Simulation summary

| compound | space group | functional | result |
|---|---|---|---|
| Cu2F6Sr | Fmmm, #69 | r2SCAN | unit cell volume 484.6 Å³; number of atoms in the cell 36; volume per atom 13.46 Å³ |
| Re4Si7 | Cm, #8 | rVV10 | cell volume V (Z = 4) 624.4 Å³ |
| Mo2Ni | I4/mcm | PBEsol | conventional cell volume (Z = 4) 164.4 Å³ |
| NbPt4 | I4/m, #87 | HSE06 | volume of the conventional unit cell 154.5 Å³; number of atoms in the cell 10; volume per atom 15.45 Å³ |
| Ag2NbO6Ta | C2, #5 | MACE-MPA-0 (machine-learned potential) | unit cell volume 336.5 Å³; number of formula units Z 2 |
| Ag2AuF6Na3 | C2/m, #12 | AM05 | unit cell volume (Z = 2) 372.9 Å³ |
| hexagonal NbSi2 | - | MACE-MPA-0 (machine-learned potential) | unit cell volume 132.1 Å³; number of atoms in the cell 9 |
| Ag2CrO4 | Fd-3m, #227 | r2SCAN | unit cell volume (Z = 8) 726.3 Å³ |
| Al6Ir | Cmcm, #63 | r2SCAN | unit cell volume (Z = 4) 436.2 Å³; volume per atom 15.58 Å³ |
| CuInSe3Zn | Cm, #8 | HSE06 | unit cell volume 291.8 Å³; number of atoms in the cell 12; volume per atom 24.32 Å³ |
| Sr | Fm-3m | PET-OMat-S (machine-learned potential) | conventional cell volume 219.5 Å³; number of atoms in the cell 4; volume per atom 54.86 Å³ |
| BiBr | C2/m, #12 | PBE+D3(BJ) | conventional cell volume 550.7 Å³; number of formula units Z 8 |
| CrGaO8V2 | C2/m, #12 | r2SCAN | unit cell volume (24 atoms) 275.5 Å³ |
| Ca3Cr2O5 | Immm | r2SCAN | unit cell volume 248.6 Å³; number of atoms in the cell 20 |
| MgCd4O5 | R3m | PBE | unit cell volume (hexagonal axes) 477.5 Å³; number of formula units Z 3 |
| AsO3Sb | P2_1, #4 | rev-vdW-DF2 | unit cell volume 169.4 Å³; number of formula units Z 2 |